{"compound": "NaGd15Ti15PO48", "space_group": "P1", "method": "r2SCAN+U", "total magnetic moment [μB/formula unit]": 90.00}